DFT (r2SCAN) predicts that RuTa₃ (110) in Fm3̄m, #225 (6.8 Å thick film) has an electronic density of states near the Fermi level (within about 0.2 eV) of 0.985 states/eV per atom. DFT-PBEsol gives Mo₃Sn in P4/mmm, #123 (at the lattice parameters of Ta₃Sn) an electronic density of states near the Fermi level (within about 0.2 eV) of 1.185 states/eV per atom, an average electron speed at the Fermi level of 3.247 10⁵ m/s, a Drude plasma energy ħω_p averaged over directions of 4.994 eV, an in-plane Drude plasma frequency of 5.078 eV, a ħω_p,c of 4.822 eV and a directionally averaged resistivity–mean free path product of 7.859 10⁻¹⁶ Ω m². DFT-PBEsol gives ZrOsSi in P-62m (on the lattice of ZrOsGe) an electronic density of states near the Fermi level (within about 0.2 eV) of 0.470 states/eV per atom. optB88-vdW gives Co₃Fe₂Sn in P3̄m1, #164 (at the lattice parameters of Fe₂Co₃Ge) an electronic density of states near the Fermi level (within about 0.2 eV) of 1.229 states/eV per atom, a DOS spin polarization near E_F of -70.16 % and a maximum local spin moment of 2.665 μB. SCAN gives SrMgCu2Ge2 in P-3m1 an electronic density of states near the Fermi level (within about 0.2 eV) of 0.401 states/eV per atom. N12-SX predicts that MnP-type iridium monosilicide has an electronic density of states near the Fermi level (within about 0.2 eV) of 0.249 states/eV per atom. DFT (LDA) predicts that ScBN2 in Pmma (on the lattice of AlBN2) has an electronic density of states near the Fermi level (within about 0.2 eV) of 0.176 states/eV per atom. hybrid DFT (HSE06) gives CoPtAg2Al4 in P4mm an electronic density of states near the Fermi level (within about 0.2 eV) of 0.213 states/eV per atom, a DOS spin polarization near E_F of -3.06 % and a maximum local spin moment of 1.335 μB. DFT (LDA) gives Pt₅W in Amm2, #38 an electronic density of states near the Fermi level (within about 0.2 eV) of 0.956 states/eV per atom. DFT-PBEsol gives Nb₂Ru₃Ti in P4/mmm, #123 an electronic density of states near the Fermi level (within about 0.2 eV) of 0.949 states/eV per atom, a VRH shear modulus G of 76.64 GPa, an E_Hill of 208.5 GPa, an elastic constant C11 of 358.8 GPa, an elastic constant C12 of 172.6 GPa and an elastic constant C13 of 211.9 GPa. PBEsol+D3 predicts that MgZn₅ in P6̄m2, #187 (at the lattice parameters of MgAl₅) has an electronic density of states near the Fermi level (within about 0.2 eV) of 0.306 states/eV per atom. DFT-PBEsol predicts that Co₂NiPt in Pmma, #51 (P = 8 GPa) has an electronic density of states near the Fermi level (within about 0.2 eV) of 1.090 states/eV per atom, a DOS spin polarization near E_F of -46.27 % and a maximum local spin moment of 1.686 μB. PBEsol+SOC gives HfTiNbCu in P4mm (on the lattice of HfTiNbAu) an electronic density of states near the Fermi level (within about 0.2 eV) of 1.243 states/eV per atom and an average electron speed at the Fermi level of 3.027 10⁵ m/s. DFT-PBEsol gives Al₂CoNi in P4/mmm, #123 an electronic density of states near the Fermi level (within about 0.2 eV) of 0.616 states/eV per atom, an average electron speed at the Fermi level of 4.025 10⁵ m/s, a DOS spin polarization near E_F of -1.58 % and a maximum local spin moment of 0.341 μB. SOGGA11 gives Ge₃Nb₂Si₃Zr in C2, #5 an electronic density of states near the Fermi level (within about 0.2 eV) of 0.251 states/eV per atom. MS-PBEl predicts that the (100) surface of Ti2Pt in I4/mmm (6.3 Å film) has an electronic density of states near the Fermi level (within about 0.2 eV) of 0.930 states/eV per atom. DFT-PBEsol gives C₂LaNSc₂ in P3̄m1, #164 an electronic density of states near the Fermi level (within about 0.2 eV) of 0.956 states/eV per atom. BEEF-vdW predicts that WRu5Al4 in P4/mmm has an electronic density of states near the Fermi level (within about 0.2 eV) of 0.732 states/eV per atom. When Fe3Ga (Fm-3m) is measured, the ordered moment is 2.18 μB (for Fe, 298 K, site D). TM gives D03 Fe₃Ga an electronic density of states near the Fermi level (within about 0.2 eV) of 1.080 states/eV per atom, an average electron speed at the Fermi level of 2.525 10⁵ m/s, a DOS spin polarization near E_F of -55.10 % and a maximum local spin moment of 2.391 μB. hybrid DFT (HSE06) predicts that W2TiSi2C5 in R3m (+3% uniaxial strain along [0001]) has an electronic density of states near the Fermi level (within about 0.2 eV) of 0.253 states/eV per atom, a strain energy per atom of 11.72 meV atom⁻¹ and an applied uniaxial stress (σ > 0 for tension) of 10.78 GPa. r2SCAN+SOC predicts that AuMoTi₂ (110) in Fm3̄m, #225 (6.7 Å thick film) has an electronic density of states near the Fermi level (within about 0.2 eV) of 0.927 states/eV per atom. rMS-RPBEl predicts that Ca₃Te₄Y in Cmmm, #65 has an electronic density of states near the Fermi level (within about 0.2 eV) of 0.307 states/eV per atom. HSE12s gives SrMgCu2Zn2 in P-3m1 an electronic density of states near the Fermi level (within about 0.2 eV) of 0.384 states/eV per atom. LDA (VWN) gives CuSr₂ in I4/mcm, #140 an electronic density of states near the Fermi level (within about 0.2 eV) of 0.863 states/eV per atom. WC gives FePt₅ in P4/mmm, #123 an electronic density of states near the Fermi level (within about 0.2 eV) of 1.314 states/eV per atom, a DOS spin polarization near E_F of 3.49 % and a maximum local spin moment of 2.918 μB. DFT-PBEsol gives AuNiRuV in Pmmm, #47 (at the lattice parameters of VRuPtAu) an electronic density of states near the Fermi level (within about 0.2 eV) of 0.877 states/eV per atom, an average electron speed at the Fermi level of 2.366 10⁵ m/s, a DOS spin polarization near E_F of 53.49 % and a maximum local spin moment of 0.647 μB. DFT-PBEsol predicts that MnNiTaTi in F4̄3m, #216 has an electronic density of states near the Fermi level (within about 0.2 eV) of 1.086 states/eV per atom and an average electron speed at the Fermi level of 2.884 10⁵ m/s. r2SCAN+rVV10+SOC predicts that La₃N₂S in P3̄m1, #164 has an electronic density of states near the Fermi level (within about 0.2 eV) of 0.238 states/eV per atom. hybrid DFT (HSE06) predicts that VPdAu in Pmmm (+2% uniaxial strain along [001]) has an electronic density of states near the Fermi level (within about 0.2 eV) of 0.395 states/eV per atom. HISS gives RuNi3Cu4 in Cmm2 an electronic density of states near the Fermi level (within about 0.2 eV) of 0.249 states/eV per atom, a DOS spin polarization near E_F of -17.44 % and a maximum local spin moment of 2.034 μB. DFT (r2SCAN) gives A15 Cr₃Ge (-4.5% biaxial strain parallel to (111), zero out-of-plane strain) (remark: doubtful: the average over energy may be far from the value at the Fermi level itself, and can even change the other way) an electronic density of states near the Fermi level (within about 0.2 eV) of 0.637 states/eV per atom. DFT-PBEsol predicts that Co₇Pt in Fm3̄m, #225 has an electronic density of states near the Fermi level (within about 0.2 eV) of 1.161 states/eV per atom, a DOS spin polarization near E_F of -73.49 % and a maximum local spin moment of 1.814 μB.